First-principles data

Crystal  Symmetry  Method  Remark  Lowest optical phonon frequency at Γ (imaginary shown as negative) [cm⁻¹]
AsCu3Fe3Sb2  P-6  PET-OMat-S (machine-learned potential)  not the ground state  -54.99